Compound & Space group & Case & Functional & Remark & Result \\
\hline
B19 TiPt(100) & Pmma, No. 51 & terminated by TiPt over TiPt & r2SCAN & - & site-projected magnetic moment of the outermost Ti atoms 0.66 μB \\
Sr2VO(PO4)2 & Cc & (010) surface, ending in 2 O over Sr and P & r2SCAN+U & - & site-projected magnetic moment of the outermost V atoms 0.75 μB \\
manganese iron boride Mn$_2$FeB$_2$ & P4/mbm, No. 127 & (201) face, terminated by B over Mn & r2SCAN & - & site-projected magnetic moment of the outermost Mn atoms 2.89 μB; site-projected magnetic moment of the outermost Fe atoms 2.63 μB \\
C$_{36}$H$_{34}$N$_2$NiO$_6$(01$\bar{1}$) & P$\bar{1}$, No. 2 & terminated by H over H (out of C$_2$OH), H, CH, H, H (out of CH$_2$), C$_2$H (out of C$_3$H$_2$), C (out of CN), N (out of CN), CH (out of C$_3$H$_2$), CH (out of CH$_2$), H, C, C$_2$O (out of C$_2$OH) and 3 H & r2SCAN+rVV10 & - & site-projected magnetic moment of the outermost Ni atoms 1.64 μB \\
DyCoSn & Pnma & (100) surface, ending in Dy over Co & r2SCAN & 4f moments left out & site-projected magnetic moment of the outermost Co atoms 1.58 μB \\
berthierite (FeSb$_2$S$_4$) & - & (001) face, terminated by S over S and Fe & r2SCAN & - & site-projected magnetic moment of the outermost Fe atoms 3.30 μB \\
Mn$_2$Ni$_4$GaAl intermetallic & P4/mmm, No. 123 & (112) face, terminated by Mn$_2$Ni$_4$GaAl over Mn$_2$Ni$_4$GaAl & r2SCAN & - & site-projected magnetic moment of the outermost Ni atoms 0.48 μB; site-projected magnetic moment of the outermost Mn atoms 3.92 μB \\
MnFeCo$_2$ intermetallic & P4/mmm, No. 123 & (101) face, terminated by half a plane of Fe over Co & r2SCAN & - & site-projected magnetic moment of the outermost Fe atoms 3.16 μB; site-projected magnetic moment of the outermost Co atoms 1.99 μB; site-projected magnetic moment of the outermost Mn atoms 3.71 μB \\
zinc manganese fluoride ZnMn$_2$F$_6$ & P4$_2$/mnm, No. 136 & (001) face, terminated by half a plane of ZnF$_2$ over MnF$_2$ & r2SCAN+U & - & site-projected magnetic moment of the outermost Mn atoms 4.06 μB \\
yttrium chromium tungsten oxide YCrWO$_6$ & Pna2$_1$, No. 33 & (210) face, terminated by O (out of 7 O) over 3 O, O, YW, Cr, CrW, 6 O (out of 7 O) and O & r2SCAN+U & - & site-projected magnetic moment of the outermost Cr atoms 2.35 μB \\
samarium chromium sulfide SmCrS$_3$ & Pnma, No. 62 & (001) face, terminated by S over Sm & r2SCAN & 4f moments left out & site-projected magnetic moment of the outermost Cr atoms 2.75 μB \\
cobalt boride Co$_{23}$B$_6$ & Fm$\bar{3}$m, No. 225 & (100) face, terminated by half a plane of Co over B & r2SCAN & - & site-projected magnetic moment of the outermost Co atoms 2.18 μB \\